Simulation summary

orthorhombic CaAuZn (Pnma) / AM05 / calculated energy band gap: 0.00 eV